Computed values

With r2SCAN+rVV10 shifted to the HSE06 gap, we obtain for trigonal Cs-Rb-Bi compound Cs3Rb3Bi2 (space group P3m1) a calculated onset energy in excess of the band gap Eg of 0.34 eV, a direct absorption edge (α = 10 μm⁻¹) of 1.55 eV, an optical absorption coefficient for vertical transitions at a wavelength of 589 nm of 22 per μm and an ideal solar cell efficiency for a 0.5 μm thick absorber with direct absorption only of 5.7 %.

With HSE06+SOC, we obtain for In0.8125Ga0.1875As/In0.3125Al0.25Ga0.4375As on InP(001) a conduction band step from In0.8125Ga0.1875As to In0.3125Al0.25Ga0.4375As of 0.442 eV, a valence band step from In0.3125Al0.25Ga0.4375As to In0.8125Ga0.1875As of 0.151 eV, a calculated bandgap of In0.8125Ga0.1875As of 0.421 eV and a calculated bandgap of In0.3125Al0.25Ga0.4375As of 1.014 eV.

With r2SCAN meta-GGA, we obtain for TlBe2PuF8 (space group R-3) a hull distance of 74 meV atom⁻¹, a crystal binding energy relative to isolated atoms of 5.08 eV per atom, a ρ of 5.71 g/cm^3 and a formation energy E_f calculated with spin–orbit coupling (SOC) of -3.377 eV per atom.

With r2SCAN+rVV10, we obtain for TiS2 (space group R-3m) an average Ti Bader charge of 1.86 e and an average S Bader charge of -0.93 e.

With evGW0@PBEsol, we obtain for an atomically thin sheet of Ge2Bi2Se5 a calculated band gap of 0.95 eV.

Calculations on orthorhombic Pd-Pt-Au compound PdPtAu14 (space group Amm2) with r2SCAN meta-GGA yield a density of states at the Fermi level with spin-orbit coupling of 0.33 per eV per atom.

With HSE06 hybrid DFT, we obtain for Ca on Y's site next to Ge on Y's site in cubic Y2O3 (space group Ia-3) (remark: shallow levels aren't counted) a highest stable charge state of 2 e.

With AM05, we obtain for rock-salt MgTe (at 1 GPa) a calculated band gap of 0.46 eV. Experimentally, MgTe (zincblende, F-43m) at ambient pressure has a band gap of 3.4 eV (direct, low temperature).

With r2SCAN meta-GGA, we obtain for HfZr2Ru3 (space group P4/mmm) a density of states at the Fermi level with spin-orbit coupling of 0.22 per eV per atom and an atomization energy per atom with SOC of 6.69 eV per atom.

Calculations on orthorhombic rubidium lithium yttrium oxide (RbLiY2O4) (space group Cmcm) with r2SCAN meta-GGA yield a hole effective mass along the c axis of 2.2 mₑ, a hole effective mass along the a axis of 5.7 mₑ and a mh* (∥ b) of 17 mₑ.

Calculations on tetragonal GeNb2SiSb2 (space group P-4m2) with PBEsol+DMFT yield a maximum PM-phase persistent d-shell moment of 0.047 μ_B, a largest unscreened (instantaneous) d-shell local moment of 1.719 μ_B and a ratio of the quasiparticle effective mass to the band mass of 1.074.

With r2SCAN+D3(BJ)-ATM, we obtain for monoclinic KRbSrCd2S4 (space group Cm) an average electron effective mass of 0.30 mₑ.

With r2SCAN meta-GGA, we obtain for the (112) face of TiAl3-type TaPd3 a specific surface energy of 2.02 J/m^2.

Calculations on tetragonal LaOF (at 300 K) with r2SCAN meta-GGA yield a median phonon MFP for thermal transport of 14 nm, a κ-weighted median phonon speed of 2.8 km/s and a median heat-carrier lifetime of 5.2 ps.

Calculations on trigonal calcium scandium oxide (CaSc2O3) (space group P-3m1) with derived from the RPA on formation and cohesion (on r2SCAN's orbitals) yield a formation energy per oxygen atom in the random phase approximation of -6.14 eV.

With r2SCAN+rVV10, we obtain for triclinic C26H22N4O4 (space group P-1) a hull distance of 224 meV atom⁻¹, a crystal binding energy relative to isolated atoms of 5.17 eV per atom and a ρ of 1.43 g/cm^3.